{"compound": "InSnO₃ (indium tin oxide)", "space_group": "P3̄1m, #162", "method": "PET-OMat-S (machine-learned potential)", "conventional cell volume [Å³]": 178.3, "number of atoms in the cell": 10}
{"compound": "Sr₂AlTaO₆ (strontium aluminum tantalum oxide)", "space_group": "P4/mmm, #123", "method": "r²SCAN", "conventional cell volume [Å³]": 120.4, "number of formula units Z": 1, "volume per atom [Å³]": 12.04}
{"compound": "BaCaTi₂O₆ (barium calcium titanium oxide)", "space_group": "P4mm, #99", "method": "r2SCAN+rVV10", "conventional cell volume [Å³]": 120.6, "number of formula units Z": 1}
{"compound": "MoTeSe", "space_group": "Pnma, #62", "method": "r2SCAN+rVV10", "conventional cell volume (12 atoms) [Å³]": 282.0}
{"compound": "Fe-Pt-Ni compound Fe₅PtNi₄", "space_group": "P4/mmm, #123", "method": "PET-OMat-S (machine-learned potential)", "conventional cell volume [Å³]": 118.3, "number of atoms in the cell": 10}
{"compound": "Sr₂AuAl₄Si₃ (strontium gold aluminum silicide)", "space_group": "P4̄m2, #115", "method": "r²SCAN", "conventional cell volume [Å³]": 207.1, "number of formula units Z": 1, "volume per atom [Å³]": 20.71}
{"compound": "calcium ferrite-type MgAl₂O₄", "method": "r²SCAN", "conventional cell volume [Å³]": 239.4, "number of atoms in the cell": 28}
{"compound": "Nb-Au-Zn compound NbAu₂Zn₃", "space_group": "P4/mmm, #123", "method": "GGA-PBEsol", "conventional cell volume [Å³]": 92.48, "number of formula units Z": 1}
{"compound": "ZnNi₂O₃ (zinc nickel oxide)", "space_group": "P3̄m1, #164", "method": "r2SCAN+U", "conventional cell volume (Z = 1) [Å³]": 56.04, "volume per atom [Å³]": 9.340}
{"compound": "Y-Rh-Zn compound Y₂Rh₃Zn", "space_group": "R3̄m, #166", "method": "r2SCAN+SOC", "conventional cell volume (hexagonal axes) [Å³]": 316.8, "number of formula units Z": 3}
{"compound": "RbCuU₂V₂O₁₂", "space_group": "P2₁/c, #14", "method": "r²SCAN", "conventional cell volume (Z = 2) [Å³]": 672.5, "volume per atom [Å³]": 18.68}
{"compound": "W-Cr compound W₇Cr₆", "space_group": "R3̄m, #166", "method": "MACE-MPA-0 (machine-learned potential)", "conventional cell volume (hexagonal axes) [Å³]": 546.8, "number of atoms in the cell": 39, "volume per atom [Å³]": 14.02}
{"compound": "NaNbO₂S", "space_group": "P4/mmm, #123", "method": "GGA-PBEsol", "conventional cell volume [Å³]": 76.12, "number of atoms in the cell": 5}
{"compound": "KMg₂AlS₄ (potassium magnesium aluminum sulfide)", "space_group": "I4̄2m, #121", "method": "HSEsol", "conventional cell volume (Z = 2) [Å³]": 362.4}
{"compound": "CoP (cobalt phosphide)", "space_group": "Cmc2₁, #36", "method": "r²SCAN", "conventional cell volume (24 atoms) [Å³]": 279.6, "volume per atom [Å³]": 11.65}
{"compound": "ordered SnPbPBr₀.₅Cl₀.₅", "space_group": "P2/m, #10", "method": "PET-OMAD-S (machine-learned potential)", "conventional cell volume [Å³]": 214.3, "number of atoms in the cell": 8}
{"compound": "ordered Ga₀.₆₂₅Sc₀.₃₇₅N", "space_group": "P3m1, #156", "method": "GGA-PBE", "conventional cell volume [Å³]": 205.4, "number of atoms in the cell": 16, "volume per atom [Å³]": 12.83}
{"compound": "CdGaAsSe", "space_group": "R3m, #160", "method": "TPSS", "conventional cell volume (hexagonal axes) [Å³]": 314.3, "number of formula units Z": 3}
{"compound": "ordered IrGe₀.₅Si₀.₅", "space_group": "P4/nmm, #129", "method": "r²SCAN", "conventional cell volume [Å³]": 116.2, "number of atoms in the cell": 8}
{"compound": "Al₄PbSi (aluminum lead silicide)", "space_group": "R3m, #160", "method": "MACE-MPA-0 (machine-learned potential)", "remark": "doubtful: it relaxed to a cell whose proportions differ from the given one's by over 8%", "conventional cell volume (hexagonal axes) [Å³]": 378.7, "number of atoms in the cell": 18, "volume per atom [Å³]": 21.04}
{"compound": "CaMo", "space_group": "P4/nmm", "method": "r²SCAN", "conventional cell volume [Å³]": 2342, "number of formula units Z": 40}
{"compound": "Ti₄ZnPbC₂ (titanium zinc lead carbide)", "space_group": "P6̄m2, #187", "method": "PET-OMat-S (machine-learned potential)", "conventional cell volume [Å³]": 119.1, "number of atoms in the cell": 8}
{"compound": "2H-SnS₂", "space_group": "P3̄m1, #164", "method": "r²SCAN", "conventional cell volume [Å³]": 73.56, "number of atoms in the cell": 3}
{"compound": "Y2Zr2O7", "space_group": "Ama2", "method": "r²SCAN", "conventional cell volume (Z = 4) [Å³]": 572.0}